Computed values

According to SevenNet-0 (machine-learned potential), C4 O1 Zr5 [No. 71] has a volume of the conventional unit cell of 261.0 Å³, a number of formula units Z of 2 and a volume per atom of 13.05 Å³.
According to r²SCAN, C2 Sn2 Ti1 Zr3 [No. 156] has a volume of the conventional unit cell of 138.3 Å³ and a number of atoms in the cell of 8.
According to GGA-PBE, w-AlN has a volume of the conventional unit cell (Z = 2) of 42.49 Å³.
At the HSE level, Ti3C2N [P-3m1] shows a volume of the conventional unit cell of 58.49 Å³, a number of atoms in the cell of 6 and a volume per atom of 9.748 Å³.
According to r²SCAN, Hf1 N1 Ti1 [No. 156] has a volume of the conventional unit cell (3 atoms) of 41.88 Å³.
According to GGA-PBEsol, Hg1 Mg1 Te3 Zn1 [No. 44] has a volume of the conventional unit cell of 382.9 Å³ and a number of formula units Z of 2.
At the PBE+U level, Li2 O7 P2 Pd1 [No. 74] shows a volume of the conventional unit cell (48 atoms) of 619.3 Å³ and a volume per atom of 12.90 Å³.
At the GGA-PBE level, Ir1 Mn3 [No. 194] shows a volume of the conventional unit cell (Z = 2) of 93.42 Å³.
At the r²SCAN level, VCo2Si [Fm-3m] shows a volume of the conventional unit cell of 178.4 Å³ and a number of formula units Z of 4.
According to r²SCAN, Br2 Cr1 [No. 136] has a volume of the conventional unit cell of 170.0 Å³ and a number of atoms in the cell of 6.
According to r²SCAN, Ag2 La1 Sn2 Sr1 [No. 164] has a volume of the conventional unit cell of 166.6 Å³, a number of atoms in the cell of 6 and a volume per atom of 27.77 Å³.
According to GGA-PBEsol, cubic perovskite PbSnO3 [Pm-3m] has a volume of the conventional unit cell (5 atoms) of 67.85 Å³.
At the LDA level, Au1 C2 K1 [No. 123] shows a volume of the conventional unit cell of 87.03 Å³, a number of formula units Z of 1 and a volume per atom of 21.76 Å³.
According to PET-OMAD-S (machine-learned potential), YCuSnS3 [P21/m] has a volume of the conventional unit cell of 247.9 Å³, a number of atoms in the cell of 12 and a volume per atom of 20.66 Å³.
According to r²SCAN, Hf2 Si1 Zn3 [No. 69] has a volume of the conventional unit cell of 771.6 Å³ and a number of atoms in the cell of 48.
At the r²SCAN level, Ni1 Pt2 Ti3 [No. 11] (remark: doubtful: it relaxed to a cell whose proportions differ from the given one's by over 8%) shows a volume of the conventional unit cell (12 atoms) of 182.9 Å³ and a volume per atom of 15.24 Å³.
At the PET-OMat-S (machine-learned potential) level, B1 Mg2 Pd5 Pt1 [No. 107] shows a volume of the conventional unit cell (18 atoms) of 268.0 Å³ and a volume per atom of 14.89 Å³.
According to HSE, Ga1 In1 P1 Sb1 [No. 25] has a volume of the conventional unit cell of 216.9 Å³ and a number of formula units Z of 2.
According to SevenNet-0 (machine-learned potential), FeIrNi2 [Fm-3m] has a volume of the conventional unit cell of 188.9 Å³, a number of atoms in the cell of 16 and a volume per atom of 11.81 Å³.
At the r²SCAN+rVV10 level, Na2 Pu1 Sb1 Te4 [No. 10] shows a volume of the conventional unit cell (8 atoms) of 255.0 Å³.
According to PET-MAD-S 1.6 (machine-learned potential), Ca1 F4 Sr1 [No. 227] has a volume of the conventional unit cell (96 atoms) of 1426 Å³.
According to PBE+D3(BJ), Bi1 Cl4 I4 Sb1 [No. 47] has a volume of the conventional unit cell of 330.4 Å³ and a number of formula units Z of 1.
At the r²SCAN level, B4 Cr1 Mn1 Nb4 [No. 83] shows a volume of the conventional unit cell of 113.1 Å³, a number of atoms in the cell of 10 and a volume per atom of 11.31 Å³.
According to LDA, La2Fe3AuSi4 [P-4m2] (remark: not the ground state) has a volume of the conventional unit cell of 161.4 Å³ and a number of formula units Z of 1.